Simulation summary

monoclinic PtCoGeSi (P21, no. 4) by PET-OMat-S (machine-learned potential) -> unit-cell volume (Z = 2) 110.3 Å³
Au2Cu3InSn6 (P-3m1) by PET-OMat-S (machine-learned potential) -> unit-cell volume 268.4 Å³, number of atoms in the cell 12
trigonal YGa2BN4 (P3m1, no. 156) by r²SCAN -> unit-cell volume 92.74 Å³, number of atoms in the cell 8, volume per atom 11.59 Å³
hexagonal AlBAs2 (P-6m2, no. 187) by PBE+D3(BJ) -> unit-cell volume (Z = 4) 284.2 Å³, volume per atom 17.76 Å³
tetragonal CaTaNO2 (P4/mmm, no. 123) by SevenNet-l3i5 (machine-learned potential) -> unit-cell volume 65.41 Å³, number of formula units Z 1
LaZn2 (P-62m) by r²SCAN -> unit-cell volume 197.9 Å³, number of atoms in the cell 9
orthorhombic W2NiPt3 (Pma2, no. 28) by r²SCAN -> unit-cell volume 174.2 Å³, number of formula units Z 2
tetragonal ordered Mg0.5Zn0.5Te (I-42d, no. 122) by GGA-PBEsol -> unit-cell volume 489.1 Å³, number of atoms in the cell 16, volume per atom 30.57 Å³
hexagonal HfTaFe4 (P63mc, no. 186) by PET-OMat-S (machine-learned potential) -> unit-cell volume (12 atoms) 161.8 Å³
orthorhombic GaRuO4 (Cmmm, no. 65) by r²SCAN -> unit-cell volume (Z = 2) 125.0 Å³
hexagonal Fe3InSn2 (P6/mmm, no. 191) by GGA-PBEsol (remark: not the ground state) -> unit-cell volume (Z = 1) 103.0 Å³, volume per atom 17.16 Å³
hexagonal SbMnO3 (P63/mmc, no. 194) by SevenNet-l3i5 (machine-learned potential) -> unit-cell volume (10 atoms) 135.0 Å³
monoclinic CsSbAs (C2/m, no. 12) by r2SCAN+rVV10 -> unit-cell volume (12 atoms) 446.5 Å³
cubic NiCr2S4 (Fd-3m, no. 227) by PET-OMat-S (machine-learned potential) -> unit-cell volume (56 atoms) 915.7 Å³, volume per atom 16.35 Å³
tetragonal La2Mn3RhP4 (P-4m2, no. 115) by r²SCAN -> unit-cell volume (Z = 1) 182.7 Å³
orthorhombic NaBiTiO4 (Pca21, no. 29) by r2SCAN+rVV10 -> unit-cell volume 367.1 Å³, number of formula units Z 4, volume per atom 13.11 Å³
monoclinic Zn2In4Se7S (Pm, no. 6) by rev-vdW-DF2 -> unit-cell volume 366.9 Å³, number of formula units Z 1
tetragonal Ca2IrZnC (P4/mmm, no. 123) by r²SCAN -> unit-cell volume 99.29 Å³, number of formula units Z 1, volume per atom 19.86 Å³
tetragonal LiBGeO4 (I-4, no. 82) by PET-MAD-S 1.6 (machine-learned potential) -> unit-cell volume (14 atoms) 139.7 Å³, volume per atom 9.978 Å³
orthorhombic Rb2TaNbO6 (Pmm2, no. 25) by GGA-PBEsol -> unit-cell volume (10 atoms) 159.8 Å³
SnWSeTe3 (P3m1) by rev-vdW-DF2 -> unit-cell volume 163.5 Å³, number of formula units Z 1, volume per atom 27.25 Å³
BaHfInSn2 (Cmmm) by PET-OMAD-S (machine-learned potential) -> unit-cell volume (20 atoms) 566.9 Å³
tetragonal LaPdZnGe2 (I-4m2, no. 119) by WC -> unit-cell volume 188.7 Å³, number of formula units Z 2
monoclinic Ti2TaNbCu8 (C2/m, no. 12) by GAM -> unit-cell volume 335.7 Å³, number of atoms in the cell 24
cubic Tl2KVF6 (Fm-3m, no. 225) by SevenNet-0 (machine-learned potential) -> unit-cell volume 735.9 Å³, number of atoms in the cell 40, volume per atom 18.40 Å³
rutile chromium(IV) oxide by HSEsol -> unit-cell volume (Z = 2) 54.48 Å³
monoclinic La8P4SeS2 (C2/m, no. 12) by r2SCAN+D4 -> unit-cell volume (Z = 2) 857.5 Å³
monoclinic Sr3Tm2Si5 (P21/m, no. 11) by r²SCAN -> unit-cell volume (Z = 2) 488.6 Å³
monoclinic Ce2PbC2 (C2/c, no. 15) by r²SCAN -> unit-cell volume (Z = 4) 438.6 Å³
triclinic C14H14Cl2N2OHg (P-1, no. 2) by HSE06+D3 -> unit-cell volume 757.2 Å³, number of atoms in the cell 68, volume per atom 11.14 Å³
Pb3O4 (P42/mbc) by revTPSS -> unit-cell volume 530.0 Å³, number of atoms in the cell 28
CaF2-type platinum dialuminide by rMS-RPBEl -> unit-cell volume (12 atoms) 207.8 Å³, volume per atom 17.32 Å³